Simulation summary

LiP5 (Pna21)
functional: HSE06 with spin–orbit coupling
a-axis electrical conductivity per relaxation time σ/τ of the undoped material at 900 K: 3.8e-05 ×10¹⁸ per Ω m s
intrinsic b-axis conductivity normalised by the relaxation time τ at 900 K: 5.5e-05 ×10¹⁸ per Ω m s
intrinsic electrical conductivity in the c direction divided by the relaxation time at 900 K: 7.5e-05 ×10¹⁸ per Ω m s

rock-salt silver chloride (Fm-3m)
functional: DFT (r2SCAN)
electron effective mass m*: 0.29 m_e
experiment: electron mass 0.43 m_e

La2Y2Au3 (I213)
functional: DFT (r2SCAN)
density of states at the Fermi level with spin-orbit coupling: 1.09 per eV per atom

LaZrAl4 (F-43m)
functional: DFT (r2SCAN)
DOS at EF: 0.32 per eV per atom

Zn7S2Te5 (R3m), neutral S vacancy defect (VS) (site 2 of 2), 42-atom cell, from the pure elements
functional: DFT-PBEsol
remark: doubtful: it relaxed to a cell whose proportions differ from the given one's by over 8%
formation energy: 3.3 eV

FeCo8Ir2 (C2/m)
functional: DFT (r2SCAN)
principal component of the electric field gradient at the iron site: 1.29 ×10²¹ V/m²

Na5InS4 (P21/m)
functional: r2SCAN with spin–orbit coupling
valence-band spin splitting: 0.00 meV
valence-band spin-splitting coefficient α: 0.00 eV Å
conduction-band spin splitting Δc: 0.00 meV
spin-splitting strength α in the conduction band: 0.00 eV Å

K2TlVSe4 (I-42m), +1% uniaxial strain along [001]
functional: hybrid DFT (HSE06)
remark: without LO-TO splitting
highest-frequency Γ mode without LO–TO splitting: 380 cm^-1